Calculated properties

CsC4O3N2H4I [P-1] by r²SCAN => mean phonon frequency ⟨ω⟩ for Cs atoms 52 1/cm, mean phonon frequency ⟨ω⟩ for C atoms 936 1/cm, mean phonon frequency ⟨ω⟩ for O atoms 489 1/cm, mean phonon frequency ⟨ω⟩ for N atoms 748 1/cm, mean phonon frequency ⟨ω⟩ for H atoms 1673 1/cm, mean phonon frequency ⟨ω⟩ for I atoms 53 1/cm
monoclinic Mg5CoO6 [C2/m, monoclinic] by r2SCAN+U => mean phonon frequency ⟨ω⟩ for Mg atoms 347 1/cm, mean phonon frequency ⟨ω⟩ for Co atoms 221 1/cm, mean phonon frequency ⟨ω⟩ for O atoms 440 1/cm
orthorhombic Cs2V2O6·H2O [Pbcm, orthorhombic] by r²SCAN => mean phonon frequency ⟨ω⟩ for Cs atoms 55 1/cm, mean phonon frequency ⟨ω⟩ for V atoms 404 1/cm, mean phonon frequency ⟨ω⟩ for O atoms 397 1/cm, mean phonon frequency ⟨ω⟩ for H atoms 1685 1/cm
tetragonal MgHgSn2P4 [I-4, tetragonal] by r2SCAN+rVV10 => mean phonon frequency ⟨ω⟩ for Mg atoms 251 1/cm, mean phonon frequency ⟨ω⟩ for Hg atoms 60 1/cm, mean phonon frequency ⟨ω⟩ for Sn atoms 135 1/cm, mean phonon frequency ⟨ω⟩ for P atoms 281 1/cm